- cubic perovskite TlMnCl3 [Pm-3m]: r2SCAN+U+rVV10 Neel temperature 120 K, mean field temperature 174 K, Curie Weiss temperature -215 K, magnon bandwidth 18 meV, fastest magnon speed 7.8 km/s; vs expt.: Curie-Weiss temperature -231 K (powder, fit above 160 K); TlMnCl3 (phase not stated): Néel temperature 120 K (magnetometry)
- LiEuPSe4 [Ama2, no. 40]: r2SCAN+U Neel temperature 2.9 K, mean field temperature 3.8 K, magnon bandwidth 0.37 meV, fastest magnon speed 0.14 km/s, slowest magnon speed 0.12 km/s
- Sr2MnSn2O8 [C2/m, no. 12]: r2SCAN+U Neel temperature 4.2 K, mean field temperature 20 K, Curie Weiss temperature -19 K, magnon bandwidth 3.4 meV, fastest magnon speed 2.6 km/s
- Rb2RhF6 [P-3m1, no. 164]: r2SCAN Neel temperature 3.9 K, mean field temperature 8.2 K, Curie Weiss temperature -6.0 K, magnon bandwidth 4.5 meV, fastest magnon speed 2.7 km/s, slowest magnon speed 0.93 km/s
- Sc3Te [Pnma, no. 62]: r2SCAN Neel temperature 93 K, mean field temperature 121 K, Curie Weiss temperature 31 K, magnon bandwidth 248 meV, fastest magnon speed 50 km/s
- SrLaMgRuO6 [Pc, no. 7]: r2SCAN Neel temperature 33 K, mean field temperature 64 K, Curie Weiss temperature -157 K, magnon bandwidth 15 meV, fastest magnon speed 9.5 km/s
- SrAuF4 [I4/mcm, no. 140]: r2SCAN Neel temperature 10 K, mean field temperature 16 K, Curie Weiss temperature -17 K, magnon bandwidth 8.4 meV, fastest magnon speed 7.2 km/s, slowest magnon speed 3.5 km/s
- Ba2Gd2O5 [P4mm, no. 99]: r2SCAN Neel temperature 3.2 K, mean field temperature 7.3 K, Curie Weiss temperature -6.8 K, magnon bandwidth 0.61 meV, fastest magnon speed 0.042 km/s
- AgNiSe2 [P63/mmc, no. 194]: r2SCAN Neel temperature 300 K, mean field temperature 377 K, Curie Weiss temperature 285 K, magnon bandwidth 324 meV, fastest magnon speed 37 km/s
- CsTlMn2Br6 [C2/c]: r2SCAN+U+rVV10 Neel temperature 8.0 K, mean field temperature 49 K, Curie Weiss temperature -52 K
- Sc5FeZn4 [P4/mmm, no. 123]: r2SCAN Neel temperature 655 K, mean field temperature 1180 K, Curie Weiss temperature 1180 K
- CaFe3Si4O12 [C2, no. 5]: r2SCAN+U Neel temperature 23 K, mean field temperature 46 K, Curie Weiss temperature 34 K, magnon bandwidth 11 meV, fastest magnon speed 0.70 km/s, slowest magnon speed 0.43 km/s
- NbTcO4 [I41md, no. 109]: r2SCAN Neel temperature 395 K, mean field temperature 624 K, Curie Weiss temperature -714 K, magnon bandwidth 214 meV, fastest magnon speed 80 km/s, slowest magnon speed 44 km/s
- La2FeGaO6 [P21/c, no. 14]: r2SCAN+U Neel temperature 18 K, mean field temperature 43 K, Curie Weiss temperature -119 K, magnon bandwidth 8.4 meV, fastest magnon speed 5.0 km/s
- Li2CuBr4 [C2/m, no. 12]: r2SCAN+U Neel temperature 14 K, mean field temperature 33 K, Curie Weiss temperature -33 K, magnon bandwidth 17 meV, fastest magnon speed 14 km/s
- RhCu2 [P-3m1, no. 164]: r2SCAN Neel temperature 132 K, mean field temperature 170 K, Curie Weiss temperature 161 K, magnon bandwidth 310 meV